Calculated properties

Interstitial Li in Au2O(SeO3)2 in Pba2 (in equilibrium with the phases into which the crystal would decompose) was studied in r²SCAN+rVV10 with HSE06 band edges (remark: further charges may be stable), where its defect formation energy E^f for a mid-gap Fermi level equals 1.04 eV.

LaRh2B2 in I4/mmm was studied in r2SCAN, where its 5d-projected local density of states at the Fermi level per eV per lanthanum atom equals 0.53, its 4f-projected local density of states at the Fermi level per eV per lanthanum atom equals 0.084, its 4d-projected local density of states at the Fermi level per eV per rhodium atom equals 0.20 and its 2p-projected local density of states at the Fermi level per eV per boron atom equals 0.18.

Within r²SCAN+rVV10, MnZrS4 in P2/m is found to have a net magnetization of 0.00 μ_B/atom.

Within r2SCAN, the (101) face of Zr3Sb in I-4 is found to have a γ_surf of 1.60 J m⁻².

Within PBEsol, FeAuF6 in R-3 (+1.6% equibiaxial strain in (10-10)) is found to have a lowest zone-center optical phonon frequency (negative if imaginary) of 61.45 cm⁻¹.

Within r²SCAN+rVV10, Rb2Tm2NpS6 in C2/m is found to have a formation energy from the elements of -2.09 eV/atom.

Within r2SCAN, Mg5NbRh6 in Cmmm is found to have an average Bader charge of Mg of 1.59 e, an average Bader charge of Nb of 1.36 e and an average Bader charge of Rh of -1.55 e.

A ruthenium substitutional on rhodium (next to 12 Rh) in YRh7 in Fm-3m (1 out of 28) was studied in MACE-MPA-0 (machine-learned potential), where its substitutional energy equals 0.08 eV.

Pt7CuGe2 in I4/mmm was studied in r2SCAN, where its V_zz(Cu) equals 1.31 ×10²¹ V/m², its EFG asymmetry parameter η at the Cu site equals 0.00, its size of the Cu NMR quadrupolar coupling C_Q equals 6.97 MHz, its highest Cu NQR frequency equals 3.49 MHz and its EFG asymmetry parameter η at the Ge site equals 0.00.

PtCuZn3Sn2 in P63/mmc was studied in r2SCAN, where its 5d-projected local density of states at the Fermi level per eV per platinum atom equals 0.18, its 3d-projected local density of states at the Fermi level per eV per copper atom equals 0.068, its 3d-projected local density of states at the Fermi level per eV per zinc atom equals 0.006, its 5s-projected local density of states at the Fermi level per eV per tin atom equals 0.085 and its 5p-projected local density of states at the Fermi level per eV per tin atom equals 0.31.

Within r2SCAN, Ca3Pt8In in R3m is found to have a bare Drude plasma energy of 3.73 eV, a minimum unscreened ħω_p over polarizations of 3.54 eV, a plasmonic figure of merit −ε′/ε″ at 633 nm of 0.12, a total solar absorptance of an opaque surface of 39 %, a T_lum (film thickness 10 nm) of 22 % and an energy width ΔE of the hyperbolic window of 0.00 eV.

Within PBEsol, MoGeO2 in C2/m (remark: doubtful: it relaxed to a cell whose proportions differ from the given one's by over 8%) is found to have a lowest zone-center optical phonon frequency (negative if imaginary) of 75.72 cm⁻¹.

YInTiO5 in Pnma was studied in r2SCAN, where its formation energy from the elements equals -3.02 eV/atom.

Within r2SCAN, Ta5Nb in Cmmm is found to have an interband part of Im ε(ω) at a photon energy of 0.5 eV of 15, an interband part of Im ε(ω) at a photon energy of 0.75 eV of 6.7, an interband part of Im ε(ω) at a photon energy of 1 eV of 6.4, an interband part of Im ε(ω) at a photon energy of 1.25 eV of 7.7, an interband part of Im ε(ω) at a photon energy of 1.5 eV of 7.6 and an interband part of Im ε(ω) at a photon energy of 2 eV of 6.5.

Within HSE06, K3PO3Se in P21/m is found to have a calculated bandgap of 4.49 eV.

Within optB88-vdW, Y4Ag3Zn in P4/mmm is found to have a D(E) averaged from about 0.4 eV below to about 0.4 eV above E_F of 0.895 states/eV per atom.

Within SCAN+rVV10, InAlO3 in R3c (-1% equibiaxial strain in (0001)) is found to have a hole effective mass (harmonic mean over directions) of 2.297 m₀, a strain energy per atom of 3.769 meV atom⁻¹ and a mean in-plane normal stress in the tension-positive convention of -5.340 GPa.

Within r²SCAN+rVV10, 1L-GeI2/1L-WTeSe is found to have an areal binding energy of 13.4 meV/Å², an interlayer distance of 3.62 Å and an interface dipole of -0.0658 eV.

The (101) surface of TiNbAs in Pnma was studied in r2SCAN, where its work function equals 3.86 eV.

LaCuCl4 in I41/amd was studied in r²SCAN+rVV10, where its atomic volume equals 26.8 Å^3/atom.

Within r²SCAN+rVV10, tetragonal WB(001)/orthorhombic Cs2S3(010) is found to have a shortest nearest-neighbor distance across the interface of 2.56 Å and an interface dipole of 2.33 eV.

Within r²SCAN+rVV10, K2USb2S6 in C2/m is found to have an E_hull of 41 meV atom⁻¹, a cohesive energy E_c of 3.98 eV/atom, a mass density of 4.04 g/cm³ and a formation energy E_f calculated with spin–orbit coupling (SOC) of -1.077 eV/atom.

The (210) face of luzonite-type In0.75Ga0.25As in P-43m (terminated by half a plane of InGa, with As beneath, from the bulk band edges) was studied in HSE06, where its valence band maximum below the vacuum level equals 5.00 eV.

the AlP0.75Sb0.25/In0.3125Ga0.6875P heterojunction, strained to In0.3125Ga0.6875P (001) was studied in HSE06+SOC, where its conduction band offset E_c(In0.3125Ga0.6875P) − E_c(AlP0.75Sb0.25) equals 0.474 eV, its valence band offset E_v(AlP0.75Sb0.25) − E_v(In0.3125Ga0.6875P) equals 0.223 eV, its calculated E_g(AlP0.75Sb0.25) equals 1.44 eV and its calculated E_g(In0.3125Ga0.6875P) equals 2.14 eV.